Calculated properties

Compound	Space group	Functional	Result
Cr3RhB3	Cmcm	DFT (r2SCAN)	ρλ along the worst axis 93.6 ×10⁻¹⁶ Ω m²
BaPt5Ge3	Cmcm	DFT (r2SCAN)	ρλ along the worst axis 40.2 ×10⁻¹⁶ Ω m²
Au2AlSn	R-3m, No. 166	DFT (r2SCAN)	ρλ along the worst axis 10.4 ×10⁻¹⁶ Ω m²
MgZn6Ga2	Immm, No. 71	DFT (r2SCAN)	ρλ along the worst axis 10.6 ×10⁻¹⁶ Ω m²
Y4AsP2S	P2/m, No. 10	DFT (r2SCAN)	ρλ along the worst axis 26.3 ×10⁻¹⁶ Ω m²
RhIn3	Cmcm, No. 63	DFT (r2SCAN)	ρλ along the worst axis 23.0 ×10⁻¹⁶ Ω m²
Nb4InC2Bi	P-6m2, No. 187	DFT (r2SCAN)	ρλ along the worst axis 34.2 ×10⁻¹⁶ Ω m²
Sc2Zr3C4	C2/m	DFT (r2SCAN)	ρλ along the worst axis 46.0 ×10⁻¹⁶ Ω m²; spin polarization of the current 1 %
Fe3Pd2Pt	Cmmm, No. 65	DFT (r2SCAN)	ρλ along the worst axis 9.22 ×10⁻¹⁶ Ω m²; spin polarization of the current 41 %
CoRhTe4	P2/m, No. 10	r2SCAN+rVV10	ρλ along the worst axis 27.7 ×10⁻¹⁶ Ω m²
ScHfSi4	Amm2	DFT (r2SCAN)	ρλ along the worst axis 35.7 ×10⁻¹⁶ Ω m²
Ba7Sn3N2	Cmmm, No. 65	DFT (r2SCAN)	ρλ along the worst axis 547 ×10⁻¹⁶ Ω m²
Ta4ZnGeC2	P-6m2, No. 187	DFT (r2SCAN)	ρλ along the worst axis 23.0 ×10⁻¹⁶ Ω m²
SrIr3Ge7	R-3c, No. 167	DFT (r2SCAN)	ρλ along the worst axis 54.7 ×10⁻¹⁶ Ω m²
BaNi6B4	P-3m1, No. 164	DFT (r2SCAN)	ρλ along the worst axis 16.3 ×10⁻¹⁶ Ω m²
niobium disulfide (NbS2)	R-3m, No. 166	r2SCAN+rVV10	ρλ along the worst axis 114 ×10⁻¹⁶ Ω m²
WMoB2	Pmc21, No. 26	DFT (r2SCAN)	ρλ along the worst axis 14.8 ×10⁻¹⁶ Ω m²
Ba2ZnSbS5	Cmc21, No. 36	r2SCAN+rVV10	ρλ along the worst axis 80.0 ×10⁻¹⁶ Ω m²
Sr2ZnGa	P21/m, No. 11	DFT (r2SCAN)	ρλ along the worst axis 45.0 ×10⁻¹⁶ Ω m²
Zr10In3Bi3	P-62m, No. 189	DFT (r2SCAN)	ρλ along the worst axis 38.3 ×10⁻¹⁶ Ω m²
Ca3La2Rh2	C2/m, No. 12	DFT (r2SCAN)	ρλ along the worst axis 45.5 ×10⁻¹⁶ Ω m²
Sr2MnPt3Ge4	P-4m2, No. 115	DFT (r2SCAN)	ρλ along the worst axis 62.1 ×10⁻¹⁶ Ω m²; spin polarization of the current 11 %
Au4Ga2Sn	Cmmm, No. 65	DFT (r2SCAN)	ρλ along the worst axis 12.2 ×10⁻¹⁶ Ω m²
GdRh3B2	P6/mmm	DFT (r2SCAN)	ρλ along the worst axis 24.7 ×10⁻¹⁶ Ω m²; spin polarization of the current 3 %
Y2Rh4AlGe3	P-4m2, No. 115	DFT (r2SCAN)	ρλ along the worst axis 18.6 ×10⁻¹⁶ Ω m²
CaMg5	Cmmm, No. 65	DFT (r2SCAN)	ρλ along the worst axis 11.6 ×10⁻¹⁶ Ω m²
NbMnB4	Pbam, No. 55	DFT (r2SCAN)	ρλ along the worst axis 25.3 ×10⁻¹⁶ Ω m²
Y2NiIr3P4	P-4m2, No. 115	DFT (r2SCAN)	ρλ along the worst axis 31.5 ×10⁻¹⁶ Ω m²
Hf2FeCo	P4/mmm	DFT (r2SCAN)	ρλ along the worst axis 13.9 ×10⁻¹⁶ Ω m²; spin polarization of the current 60 %
Y7SiS5	Cmcm	DFT (r2SCAN)	ρλ along the worst axis 37.6 ×10⁻¹⁶ Ω m²
LaSc2Cu9	P63/mmc, No. 194	DFT (r2SCAN)	ρλ along the worst axis 15.5 ×10⁻¹⁶ Ω m²
BaMg9Rh2	I41/amd, No. 141	DFT (r2SCAN)	ρλ along the worst axis 24.1 ×10⁻¹⁶ Ω m²